Calculated properties

HSE06 hybrid DFT gives In substituting for Si at the TiSi(111)/Si(001) interface (impurity sheet density 1.12×10¹⁴ cm⁻²) (remark: a nearly equal site gives another shift; the reference site may not be converged; an idealized interface; the same calculation in r2SCAN failed its lab check) a segregation energy (from the interior of Si) of -1.30 eV, a segregation energy (from the interior of TiSi) of -1.97 eV and a partition energy (inside TiSi less inside Si) of 0.67 eV.
DFT (PBEsol) gives alpha′-Ag₃In ([001]–[110] shear strain: +3.38%) (remark: doubtful) an energy relative to the unstrained cell of 1.022 meV/atom.
r2SCAN + SOC gives BaP4Te2 (Pnma) (remark: The undoped crystal's own electrons and holes change the coefficient by 10 μV/K or more up to 10¹⁸ per cm³ at 900 K, and the second set's often at heavier doping and lower temperature too. Those values hang on the gap, and on giving electrons and holes the same relaxation time. r2SCAN usually makes a gap too narrow. HSE06 gives these bands a gap of 1.64 eV) a undoped Seebeck coefficient (a, 900 K) of 186 μV/K, a undoped Seebeck coefficient (b, 900 K) of -464 μV/K and a undoped Seebeck coefficient (c, 900 K) of -148 μV/K.
r2SCAN+D3(BJ) predicts that a neutral titanium-on-palladium antisite defect (site 3 of 3) in trigonal Ti₂Pd₃Te₈Se₂ (P3m1) (45-atom supercell, elemental reference states) has a formation energy of -1.21 eV.
r2SCAN with HSE06 band edges predicts that selenium-site nitrogen in monoclinic Cu₂B₂SeS₃ (C2) (growth conditions giving the lowest defect formation energy) has a formation energy with Fermi level in mid gap of 2.10 eV.
r2SCAN meta-GGA gives tetragonal BaNiPdGe₂ (I-4m2) a plasma frequency of 4.55 eV, a rms Fermi velocity of 5.56 ×10⁵ m/s, a resistivity times mean free path of 13.8 ×10⁻¹⁶ Ω m², a lowest plasma frequency of 3.35 eV, a highest plasma frequency of 5.05 eV and a resistivity times mean free path along best axis of 10.8 ×10⁻¹⁶ Ω m².
DFT (PBEsol) predicts that tetragonal Sc₂GaAlN₄ (I-4) (+3% [110] uniaxial strain) has a volume of 12.5 Å³/atom.
HSE06 hybrid DFT gives Al on Si's site next to a vacancy of Si in 3C-SiC (F-43m) (remark: Al_Si–v_Si(+1) can rearrange into a lower defect; Al_Si–v_Si can rearrange into a lower defect; Al_Si(0) may not be converged; v_Si(+1) can rearrange into a lower defect; v_Si can rearrange into a lower defect) a binding energy (positive if they attract) (Al_Si(0) + v_Si(+1) → Al_Si–v_Si(+1)) of 0.34 eV.
r2SCAN meta-GGA predicts that tetragonal LaNiPdSnAs (P4/nmm) has an absorption of a small sphere in water (400 to 700 nm) of 20 μm²/μm³ and an absorption of a small sphere in water (700 to 1350 nm) of 6.1 μm²/μm³.
r2SCAN+rVV10 gives La8Ir3PTe4 (R-3m) a nearest neighbours (La–Ir) of 2.92 Å, a nearest neighbours (La–P) of 2.99 Å and a nearest neighbours (La–Te) of 3.27 Å.
DFT (PBEsol) gives tetragonal ordered AlP₀.₇₅As₀.₂₅ (I-42m) (-1.2% [001] uniaxial strain) a lowest optical phonon at the zone centre (negative if imaginary) of 118.8 cm⁻¹, a mean lattice thermal conductivity at 300 K of 39.44 W/(m K), a lattice thermal conductivity across the c axis at 300 K of 40.63 W/(m K), a lattice thermal conductivity along the c axis at 300 K of 37.05 W/(m K) and a mean lattice thermal conductivity at 300 K with a single isotope of each element of 39.44 W/(m K).
PET-OMat-S (machine-learned potential) gives a neutral Al-on-Fe antisite (next to 1 Al, 9 Fe and 4 Ga) in Fe6Ga2Al (C2/m) (27-atom cell, from the pure elements) a formation energy of -0.02 eV.
r2SCAN meta-GGA gives a (201)-oriented surface of tetragonal Th₂In (I4/mcm) a work function of 3.37 eV.
HISS predicts that alpha-La₂WO₆ ((001) plane strained biaxially by -2.25%) has a theoretical smallest direct gap of 5.094 eV.
r2SCAN meta-GGA predicts that tetragonal HfZr₂Ni₄Bi₄ (I-42m) has a mean Bader charge (Hf) of 1.57 e, a mean Bader charge (Zr) of 1.51 e, a mean Bader charge (Ni) of -0.75 e and a mean Bader charge (Bi) of -0.40 e.
MACE-MPA-0 (machine-learned potential) gives tetragonal ordered Ta₁.₅Nb₀.₅Mo (P4/mmm) a lowest optical phonon at the zone centre (negative if imaginary) of 65.10 cm⁻¹.